Task: estimate the r²SCAN result for Y3Cu2Au4 [C2/m].
Answer: states at the Fermi level 0.55 per eV per atom

Q: What does r²SCAN give for BaSrNi2O6 [P-6m2]?
A: The powder d is 0.31 pm/V, the largest d with pump and harmonic polarised alike is 0.45 pm/V and the Miller ratio is 0.003 pm/V.

Task: estimate the HSE result for a scandium–vacancy defect pair (ScSi–VSi) in 4H-SiC (remark: Sc_Si–v_Si(0) can rearrange into a lower defect; the host may rearrange around Sc_Si–v_Si(0); Sc_Si–v_Si can rearrange into a lower defect; v_Si can rearrange into a lower defect).
Answer: binding energy (positive if they attract) (Fermi level at the valence band's top) 0.94 eV and binding energy (positive if they attract) (between neutral defects) 0.94 eV

Q: What does vdW-DF3-opt2 give for Be1 Te1 [F4̄3m] (+0.5% uniaxial strain along [001])?
A: The calculated smallest direct gap is 3.696 eV.
In the lab, unstrained Be1 Te1 (F-43m) shows a smallest direct gap of 4.1 eV (298 K).